Computed values

When Tl2AgCuSe4 in I-4, tetragonal is calculated with r2SCAN+rVV10, the lightness (L*) is 61, the color coordinate a* is 3, the CIE b* is 8 and the C* is 8. We ran DFT (r2SCAN) on GeTa3(PO4)6 in R3, rhombohedral and found that its total spin magnetic moment with spin-orbit coupling is 0.92 μB per formula unit. When Pu2PoO6 in P-3m1, trigonal is calculated with DFT (r2SCAN), the E_hull is 23 meV/atom, the cohesive energy (E_coh) is 5.58 eV/atom, the density is 11.04 g/cm³ and the ΔE_f with SOC is -2.674 eV/atom. When NiRhSn in P4/nmm is calculated with DFT (r2SCAN), the R(450 nm) is 47 %, the R(550 nm) is 53 %, the R(633 nm) is 55 % and the R(650 nm) is 55 %. When the (210) surface of LaMg12 in I4/mmm is calculated with DFT (r2SCAN), the surface energy γ is 0.9 J/m2. When ZrNi2As2 in P-3m1, trigonal is calculated with DFT-LDA, the electronic density of states near the Fermi level (within about 0.2 eV) is 0.631 states/eV per atom. When CaZnO2 in P4/mmm is calculated with r2SCAN+rVV10, the mean atomic volume is 12 A^3/atom. We ran hybrid DFT (HSE06) on Sr-site Eu in melt-quenched amorphous SrTiO3 (remark: this method missed its lab check; a learned potential made the glass) and found that its σ[ε_vert(+1→0) − E_VBM] over sites is 0.11 eV and its σ[ε_vert(0→+1) − E_VBM] over sites is 0.12 eV.